Compound & Symmetry & Theory & Remark & Result \\
\hline
rhombohedral Ga2PAs & R3m & PET-OMat-S+D3(BJ) (machine-learned potential) & - & unit cell volume (hexagonal axes) 516.5 Å³; number of formula units Z 6 \\
MnFe & P4/mmm & DFT-LDA & doubtful & unit cell volume (2 atoms) 19.74 Å³ \\
trigonal WSiC2 & P3m1 & PET-OMat-S (machine-learned potential) & - & unit-cell volume (Z = 2) 93.43 Å³ \\
hexagonal RuWSi2 & P-6m2 & PET-OMAD-S (machine-learned potential) & - & unit cell volume 56.60 Å³; number of formula units Z 1 \\
tetragonal CuNb & P4/mmm & DFT (PBEsol) & - & unit cell volume (2 atoms) 28.96 Å³ \\
monoclinic GaCuNi3Mn & C2 & DFT (r2SCAN) & - & volume of the conventional unit cell 139.1 Å³; number of formula units Z 2; volume per atom 11.59 Å³ \\
tetragonal Cd3PbS4 & I-42m & SevenNet-0+D3(BJ) (machine-learned potential) & - & volume of the conventional unit cell (16 atoms) 437.9 Å³ \\
tetragonal CdZnZrLu & I4/mmm & DFT (r2SCAN) & - & conventional cell volume 339.1 Å³; number of atoms in the cell 16; volume per atom 21.19 Å³ \\
trigonal SnCuCa2BaSiO8 & P3 & DFT (PBEsol) & - & unit cell volume (14 atoms) 186.6 Å³ \\
tetragonal OsMnSr2O6 & I4/m & r2SCAN+rVV10 & - & volume of the conventional unit cell 239.6 Å³; number of formula units Z 2 \\
Zn2CdHgTe4 & I-42m & DFT (PBEsol) & - & unit cell volume (16 atoms) 496.5 Å³; volume per atom 31.03 Å³ \\
trigonal PdNi2F6 & P-31m & r2SCAN+U & - & volume of the conventional unit cell (9 atoms) 107.5 Å³ \\
Cd2Nb2O7 & C2/m & hybrid DFT (HSE06) & - & cell volume 341.7 Å³; number of atoms in the cell 22 \\
ZrRu4Zn2Ge & P4/mmm & DFT (r2SCAN) & - & unit cell volume (Z = 1) 114.7 Å³; volume per atom 14.34 Å³ \\
cyanospinel K2CdC4N4 & - & r2SCAN+D3 & - & volume of the unit cell 2094 Å³; number of formula units Z 8 \\
orthorhombic Sb2Se3 & Pnma & PBE+D3(BJ) & - & volume of the unit cell (Z = 4) 527.3 Å³ \\
B5N2As3 & R3m & DFT (PBEsol) & - & conventional cell volume (hexagonal axes, Z = 3) 314.9 Å³; volume per atom 10.50 Å³ \\
cubic Cd3GeN & Pm-3m & PET-OMat-S (machine-learned potential) & - & unit-cell volume (5 atoms) 99.25 Å³; volume per atom 19.85 Å³ \\
rhombohedral ZnCdAsI & R3m & DFT (PBEsol) & - & volume of the conventional unit cell (hexagonal axes) 363.4 Å³; number of formula units Z 3 \\
orthorhombic Co4MnY & Cmmm & DFT (r2SCAN) & - & unit cell volume 175.4 Å³; number of formula units Z 2 \\
CrRuTe3 & P-31c & r2SCAN+rVV10 & - & unit cell volume 460.2 Å³; number of atoms in the cell 20; volume per atom 23.01 Å³ \\
tetragonal Au3Mn & I4/mmm & MACE-MPA-0 (machine-learned potential) & not the ground state & volume of the unit cell 278.4 Å³; number of formula units Z 4 \\
monoclinic TiZnAg2O4 & C2/m & r2SCAN+rVV10 & - & unit cell volume (Z = 2) 197.9 Å³ \\
monoclinic SnCdAg2Se2S2 & Pc & r2SCAN+rVV10 & - & cell volume V (16 atoms) 412.3 Å³ \\
hexagonal AuAgK2Te2 & P-6m2 & DFT (r2SCAN) & - & unit cell volume (Z = 1) 189.6 Å³ \\
Mn3Ni4ZnO12 & Im-3 & PBE+U & - & cell volume (40 atoms) 393.2 Å³ \\
Sr2BiI & R-3m & rev-vdW-DF2 & - & unit cell volume (hexagonal axes, Z = 3) 493.7 Å³ \\
orthorhombic VCdO3Cl & Pnma & r2SCAN+rVV10 & - & cell volume V 385.2 Å³; number of atoms in the cell 24 \\
monoclinic Al5Cd & P2/m & PBE+D3 & - & volume of the conventional unit cell (6 atoms) 103.1 Å³; volume per atom 17.19 Å³ \\
tetragonal ZnIr2B2 & I4/mmm & DFT (r2SCAN) & - & volume of the conventional unit cell (10 atoms) 111.0 Å³; volume per atom 11.10 Å³ \\
orthorhombic Ba4AsBr5 & Immm & DFT (r2SCAN) & - & unit cell volume (Z = 2) 813.1 Å³ \\
TiBe & Pm-3m & DFT (r2SCAN) & - & unit cell volume 25.10 Å³; number of formula units Z 1; volume per atom 12.55 Å³ \\